Simulation summary

Compound  Symmetry  System  experimental value  Theory  Remark  Result
monoclinic Ca5N2Se2  C2/m, no. 12  -  -  r2SCAN  -  u_rms(Ca) along a at 298 K 0.100 Å; root mean square displacement (RMSD) of Ca along the crystallographic b axis at 298 K 0.099 Å; root-mean-square displacement of calcium along the c axis at 298 K 0.111 Å; u_rms(N) along a at 298 K 0.105 Å; root mean square displacement (RMSD) of N along the crystallographic b axis at 298 K 0.090 Å; root-mean-square displacement of nitrogen along the c axis at 298 K 0.103 Å
hexagonal YbIr3B2  P6/mmm, no. 191  -  -  r2SCAN  -  calculated Eg^SOC 0.00 eV
monoclinic ScV3O9  C2/c, no. 15  p-type transport  -  r2SCAN + spin-orbit coupling  The holes are so heavy that they may hop rather than move in bands, which the calculation assumes  maximum power factor per unit relaxation time (PF/τ) at 300 K 7.5 ×10¹⁰ W/(m K² s); maximum power factor per unit relaxation time (PF/τ) at 600 K 9.3 ×10¹⁰ W/(m K² s); maximum power factor per unit relaxation time (PF/τ) at 900 K 9.9 ×10¹⁰ W/(m K² s)
cubic Dy6Mn23  Fm-3m, no. 225  -  -  r2SCAN  -  DOS at EF 0.43 per eV per atom
tetragonal Y2TeO6  I-42m, no. 121  -  -  G0W0+BSE  -  Eb (lowest direct exciton) 1.205 eV; excitation energy of the lowest-lying bright excitonic state 4.296 eV; n at 589 nm including e–h interaction 1.932
tetragonal Ti2In  I4/mmm, no. 139  -  -  r2SCAN  -  ε″ (interband, 3 eV) 15; ε″ (interband, 5 eV) 9.0
RbLuSe4  P4/nbm  -  -  r2SCAN+rVV10  -  energy spacing of the two uppermost valence bands 0.80 eV
tetragonal Sc3C4  P4/mcc, no. 124  -  -  r2SCAN  the magnetic order is undecided  magnetization M 0.02 μ_B/atom
monoclinic SnTe2S6  C2/m, no. 12  -  -  r2SCAN + spin-orbit coupling  The undoped crystal's own electrons and holes change the coefficient by 10 μV/K or more up to 10¹⁸ per cm³ at 600 K and up to 10¹⁹ at 900 K, and the second set's often at heavier doping and lower temperature too. Those values hang on the gap, and on giving electrons and holes the same relaxation time. r2SCAN usually makes a gap too narrow. HSE06 gives these bands a gap of 1.13 eV  undoped thermopower S at 600 K with relaxation time inversely proportional to the DOS -662 μV K⁻¹; undoped thermopower S at 900 K with relaxation time inversely proportional to the DOS -427 μV K⁻¹
rhombohedral platinum  R-3m, no. 166  (0001)-plane biaxial strain: -2%  -  optB88-vdW  -  near-Fermi-level density of states (DOS, window half-width ≈ 0.2 eV) 1.567 states/eV per atom; average band velocity magnitude at EF 4.206 10⁵ m/s
trigonal CaRhO6Br  P312, no. 149  (0001)-plane biaxial strain: -2.4%  -  BLYP  -  volume 13.0 A^3/atom
monoclinic YRuO4  P21/c, no. 14  -  -  HSE06  -  ε∞ 7.10; refractive index 2.66; refractive index anisotropy (Δn) 0.291; reflectivity below the band gap 0.206; electronic polarizability 11.5 Å³ per formula unit
C10H6Cu2N4  C2/c  -  -  r2SCAN+rVV10  -  elastic stiffness constant C46 -0.5 GPa
hexagonal LiLaGe  P-62m, no. 189  -  -  r2SCAN  -  ratio of absorption cross-section to particle volume for a small sphere suspended in water at wavelengths of 400 to 700 nm 13 μm²/μm³; ratio of absorption cross-section to particle volume for a small sphere suspended in water at wavelengths of 700 to 1350 nm 2.6 μm²/μm³
SrAgSF  P4/nmm  -  -  r2SCAN  has imaginary modes  wavenumber of the most imaginary phonon mode -9 cm-1; phonon cut-off frequency ν_max 380 cm-1; highest LO phonon frequency at Γ 380 cm-1
monoclinic Fe4RhIr  C2/m, no. 12  193Ir nuclear gamma resonance (NGR) spectrum  -  r2SCAN  -  isomer shift at Ir nuclei with respect to a metallic Ir absorber 0.31 mm/s
Co3Ni2Si5  P4/mmm  -  -  PET-OMat-S (machine-learned potential)  without LO-TO splitting  top zone-centre optical mode 361 cm-1
monoclinic magnesium tungstate  -  -  -  r2SCAN + spin-orbit coupling  -  valence-band spin-splitting energy 0.00 meV; spin-splitting parameter α of the valence band 0.00 eV Å; conduction-band spin splitting Δc 0.00 meV; conduction-band spin-splitting constant α 0.00 eV Å
monoclinic Pb4SCl6  Cm, no. 8  -  Pb4SCl6 (Pb4SeBr6 type, Imm2): optical gap = 2.5 eV (reflection spectra)  an optimally tuned hybrid with spin-orbit coupling  -  calculated E_gap 3.13 eV
monoclinic C18H6F6N2O4  P21/c, no. 14  N vacancy (V_N)  -  r2SCAN+rVV10 with HSE06 band edges  -  number of singly occupied orbitals in the +1 charge state 0.00; number of singly occupied orbitals in the 0 charge state 1; number of singly occupied orbitals in the -1 charge state 0.00
monoclinic Sr5CaSe6  C2/m, no. 12  -  -  r2SCAN+rVV10  -  E_above_hull 8 meV/atom; atomization energy per atom 4.72 eV per atom; D_calc 4.45 g/cm^3
SrAg2GeSe4  I222  -  -  r2SCAN + spin-orbit coupling  The undoped crystal's own electrons and holes change the coefficient by 10 μV/K or more up to 10¹⁹ per cm³ at 600 K and up to 10¹⁹ at 900 K, and the second set's often at heavier doping and lower temperature too. Those values hang on the gap, and on giving electrons and holes the same relaxation time. r2SCAN usually makes a gap too narrow. HSE06 gives these bands a gap of 0.73 eV  c-axis electrical conductivity per relaxation time σ/τ of the undoped material at 300 K 0.0043 ×10¹⁸ per Ω m s; c-axis electrical conductivity per relaxation time σ/τ of the undoped material at 600 K 0.16 ×10¹⁸ per Ω m s; c-axis electrical conductivity per relaxation time σ/τ of the undoped material at 900 K 0.66 ×10¹⁸ per Ω m s
alpha-molybdenum diboride  P6/mmm, no. 191  -0.5% axial strain in the [1-100] direction  -  HISS  -  near-Fermi-level density of states (DOS, window half-width ≈ 0.2 eV) 0.390 states/eV per atom; average band velocity magnitude at EF 8.025 10⁵ m/s; strain energy per atom 0.395 meV/atom; stress along the uniaxial loading direction (positive for tension) -2.760 GPa
9R-barium germanate  -  temperature: 300, mass of: Ge, mass: 28.1  -  Boltzmann equation in r2SCAN, with Ge's mass set to 28.1  -  average lattice thermal conductivity at 300 K (BTE, r2SCAN) with the atomic mass of one element changed 5.70 W m⁻¹ K⁻¹; lattice thermal conductivity along the most conductive direction at 300 K (BTE, r2SCAN, atomic mass of one element changed) 7.14 W m⁻¹ K⁻¹; κ_lat along the lowest-conductivity axis (T = 300 K, BTE, r²SCAN, mass of one atomic species changed) 4.99 W m⁻¹ K⁻¹; ratio of κph along the most conductive direction to that along the least conductive at 300 K with one element assigned a different mass (Boltzmann transport, r²SCAN meta-GGA) 1.43; isotopically pure average lattice thermal conductivity at 300 K (r2SCAN, BTE, one element's mass changed) 5.74 W m⁻¹ K⁻¹; mean relative phonon linewidth at 300 K (BTE, r2SCAN, one element's mass changed) 2.35 %
ZrNiAl2  Pnma  -  -  r2SCAN  -  unscreened free-carrier plasma energy ħω_p 2.52 eV; minimum principal-axis bare plasma energy ħω_p,min 2.09 eV; energy of the lowest plasmon mode 16.67 eV; localized surface plasmon resonance quality factor −ε1/ε2 at 633 nm 0.10; solar absorptivity of the opaque material 44 %; visible light transmission (VLT) through a 10 nm film 27 %
rhombohedral Au5Sn4Sb  R-3m, no. 166  -  -  r2SCAN  -  elastic stiffness constant C11 110 GPa; elastic stiffness constant C12 64.1 GPa; elastic stiffness constant C13 80.3 GPa; elastic stiffness constant C33 85.6 GPa; elastic stiffness constant C44 35.9 GPa; elastic stiffness constant C14 26.3 GPa
Cd (0001)–Ta-terminated Ta2B (001) (CuAl2 structure) interface  -  -  -  r2SCAN+rVV10  -  interfacial work of separation 2.57 J m⁻²; work of adhesion (lesser of the work of separation and twice the metal surface energy) 0.92 J m⁻²; contact angle θ 0 degrees; interfacial distance 2.53 Å
trigonal Ba3ScIr2O9  P-3m1, no. 164  -  -  r2SCAN  -  Ba-5d N(EF) per eV per Ba atom 0.044; Sc-3d N(EF) per eV per Sc atom 0.038; Ir-5d N(EF) per eV per Ir atom 0.89; O-2p N(EF) per eV per O atom 0.14
orthorhombic Ba3CaSi2  Ibam, no. 72  Ca-site Fe (Fe_Ca)  -  r2SCAN with HSE06 band edges  further charges may be stable  number of singly occupied orbitals in the +2 charge state 4
Ta2P3  C2/m  -  -  HSE06  -  near-Fermi-level density of states (DOS, window half-width ≈ 0.2 eV) 0.381 states/eV per atom
tetragonal Pt9Sn2Sb  P4/mmm, no. 123  -  -  r2SCAN  -  average QTAIM atomic volume of Pt 17.2 Å3; average QTAIM atomic volume of Sn 13.6 Å3; average QTAIM atomic volume of Sb 15.1 Å3
tetragonal Ag2CdSiS4  I-42m, no. 121  -  -  r2SCAN  -  elastic stiffness constant C11 80.0 GPa; elastic stiffness constant C12 58.2 GPa; elastic stiffness constant C13 55.2 GPa; elastic stiffness constant C33 80.5 GPa; elastic stiffness constant C44 19.5 GPa; elastic stiffness constant C66 25.2 GPa